Computed values

At the PBEsol, Reuss's bound at 300 K level, α-BeO shows a bulk modulus in the Reuss approximation at 300 K calculated with the PBEsol functional of 207 GPa. When it is measured, the bulk modulus is 220.1 GPa (298 K, isothermal).

At the PBEsol, Reuss's bound at 300 K level, BaZr(BO3)2 in No. 148 shows a bulk modulus in the Reuss approximation at 300 K calculated with the PBEsol functional of 81 GPa.

According to PBEsol, Reuss's bound at 300 K, TaNiB2 in No. 62 has a bulk modulus in the Reuss approximation at 300 K calculated with the PBEsol functional of 292.3 GPa.

At the PBEsol, Reuss's bound at 300 K level, YRh2Si2 in I4/mmm shows a bulk modulus in the Reuss approximation at 300 K calculated with the PBEsol functional of 161.3 GPa.

According to PBEsol, Reuss's bound at 300 K, PmErIn2Te4 in No. 166 has a bulk modulus in the Reuss approximation at 300 K calculated with the PBEsol functional of 30 GPa.

At the PBEsol, Reuss's bound at 300 K level, Zr5Ge3B in No. 193 shows a bulk modulus in the Reuss approximation at 300 K calculated with the PBEsol functional of 135.8 GPa.

According to PBEsol, Reuss's bound at 300 K, PrMgAu2 in No. 194 has a bulk modulus in the Reuss approximation at 300 K calculated with the PBEsol functional of 82.4 GPa.

According to PBEsol, Reuss's bound at 300 K, TaH2 in No. 225 has a bulk modulus in the Reuss approximation at 300 K calculated with the PBEsol functional of 192 GPa.

According to PBEsol, Reuss's bound at 300 K, Ra2Au3Ge5 in No. 72 has a bulk modulus in the Reuss approximation at 300 K calculated with the PBEsol functional of 64.9 GPa.

According to PBEsol, Reuss's bound at 300 K, LiZn3 in No. 194 has a bulk modulus in the Reuss approximation at 300 K calculated with the PBEsol functional of 61 GPa.

According to PBEsol, Reuss's bound at 300 K, V14OsSb in No. 221 has a bulk modulus in the Reuss approximation at 300 K calculated with the PBEsol functional of 202.4 GPa.

According to PBEsol, Reuss's bound at 300 K, ThMn2B6 in No. 71 has a bulk modulus in the Reuss approximation at 300 K calculated with the PBEsol functional of 244.3 GPa.

At the PBEsol, Reuss's bound at 300 K level, PrZn2 in No. 74 shows a bulk modulus in the Reuss approximation at 300 K calculated with the PBEsol functional of 57.7 GPa.

According to PBEsol, Reuss's bound at 300 K, PdAg4Zn4In in No. 99 has a bulk modulus in the Reuss approximation at 300 K calculated with the PBEsol functional of 103 GPa.

At the PBEsol, Reuss's bound at 300 K level, BeB2 in No. 63 shows a bulk modulus in the Reuss approximation at 300 K calculated with the PBEsol functional of 160 GPa. As measured, BeB2 (phase not stated) has a bulk modulus of 163 GPa (ceramic, contains small amount of Be2B, density 2.25 g/cm3).

At the PBEsol, Reuss's bound at 300 K level, Hf6IrAl2 in No. 189 shows a bulk modulus in the Reuss approximation at 300 K calculated with the PBEsol functional of 124 GPa.

At the PBEsol, Reuss's bound at 300 K level, B2 LaMg in No. 221 shows a bulk modulus in the Reuss approximation at 300 K calculated with the PBEsol functional of 35 GPa.

According to PBEsol, Reuss's bound at 300 K, Ba2Bi3 in No. 71 has a bulk modulus in the Reuss approximation at 300 K calculated with the PBEsol functional of 33.8 GPa.

At the PBEsol, Reuss's bound at 300 K level, PrInSn2 in No. 123 shows a bulk modulus in the Reuss approximation at 300 K calculated with the PBEsol functional of 59.4 GPa.

At the PBEsol, Reuss's bound at 300 K level, B2 ScAl shows a bulk modulus in the Reuss approximation at 300 K calculated with the PBEsol functional of 77 GPa.

At the PBEsol, Reuss's bound at 300 K level, Th2Pd3Ge4 in No. 63 shows a bulk modulus in the Reuss approximation at 300 K calculated with the PBEsol functional of 126.5 GPa.

At the PBEsol, Reuss's bound at 300 K level, ScZr in No. 12 shows a bulk modulus in the Reuss approximation at 300 K calculated with the PBEsol functional of 76 GPa.

At the PBEsol, Reuss's bound at 300 K level, VRh2Al2 in No. 99 shows a bulk modulus in the Reuss approximation at 300 K calculated with the PBEsol functional of 200.1 GPa.

At the PBEsol, Reuss's bound at 300 K level, hexagonal ZrO in P-62m shows a bulk modulus in the Reuss approximation at 300 K calculated with the PBEsol functional of 207 GPa.

At the PBEsol, Reuss's bound at 300 K level, Ca2Pd3PtAs3 in Imm2 shows a bulk modulus in the Reuss approximation at 300 K calculated with the PBEsol functional of 102 GPa.

According to PBEsol, Reuss's bound at 300 K, LuNiCu4 in No. 216 has a bulk modulus in the Reuss approximation at 300 K calculated with the PBEsol functional of 132 GPa.

According to PBEsol, Reuss's bound at 300 K, YThSbP in No. 160 has a bulk modulus in the Reuss approximation at 300 K calculated with the PBEsol functional of 86 GPa.